Simulation summary

gallium aluminum oxide (Ga2Al3O8) in C2/m by GGA-PBEsol (remark: without LO-TO splitting) => top optical phonon 758 cm-1
Pt-Cu-Al compound Pt2CuAl3 in P-3m1 by PET-OMat-S (machine-learned potential) => lowest optical phonon at the zone centre (negative if imaginary) 42.35 cm⁻¹
C3 Cd1 Cs1 N3 S3 in P21/c by r²SCAN => computed least direct gap slope with log volume -2.34 eV, hydrostatic bulk modulus 11.2 GPa
barium strontium cadmium antimonide (BaSrCd2Sb4) in P4/nmm, 2 + 2 superlattice by LC-ωPBE => volume 30.1 Å³/atom
melt-quenched amorphous Al-Si-O-N (cation ratio Al:Si = 50:50, N/(N+O) = 0.08) by r²SCAN+rVV10 (remark: a learned potential made the glass) => harmonic heat capacity (100 K) 0.243 J/(g K), harmonic heat capacity (150 K) 0.405 J/(g K), harmonic heat capacity (200 K) 0.545 J/(g K), harmonic heat capacity (250 K) 0.661 J/(g K), harmonic heat capacity (300 K) 0.757 J/(g K), harmonic heat capacity (400 K) 0.898 J/(g K)
Cu(111) on HfSiO4(101) (zircon structure) by r²SCAN+rVV10 with HSE06 band edges => electron barrier 3.78 eV
β-Al1.25In0.5Ga0.25O3/β-AlGaO3 heterostructure grown on β-Ga2O3(−201) by a dielectric-dependent hybrid with spin–orbit coupling (remark: this method failed a lab check: barrier for holes) => hole barrier from the first layer into the second 0.270 eV
cerium tin oxide (CeSnO4) in P4/mmm, -4.5% biaxial strain in the (001) plane by SevenNet-l3i5 (machine-learned potential) => lowest optical phonon at the zone centre (negative if imaginary) -219.9 cm⁻¹
Nd(HCO2)3 in R3m by r²SCAN (remark: 4f levels left out) => energy above hull 122 meV/atom, density 3.51 g/cm³
C2 Cl1 La2(100) slab in C2/c, terminated by a half layer of Cl, with La beneath by r²SCAN => outer atoms move out from slab middle (Cl) -0.21 Å
NaRhS2 in P-3m1, -1% uniaxial strain along [11-20] by GGA-PBEsol (remark: without LO-TO splitting) => top optical phonon 332 cm-1
iron titanium oxide (Fe3TiO6) in P1 by r²SCAN+U => vibrational free energy (50 K) 66 meV/atom, vibrational free energy (100 K) 65 meV/atom, vibrational free energy (200 K) 58 meV/atom, vibrational free energy (298 K) 44 meV/atom, vibrational free energy (600 K) -37 meV/atom, vibrational free energy (1000 K) -200 meV/atom
strontium nickel silicide (Sr2NiSi3) in Fmmm by r²SCAN => mean interband ε2 from 800 to 2500 nm 19
CrVO5 in P4/n by r²SCAN+U => bulk modulus 37 GPa
yttrium cobalt silicide (Y2Co3Si) in P63/mmc by r²SCAN => field gradient Vzz (Si) 1.44 ×10²¹ V/m², field gradient's asymmetry (Si) 0.00
gold indium antimonide (Au3In2Sb2) in C2/m by r²SCAN => states at Fermi level with spin-orbit coupling 0.37 per eV per atom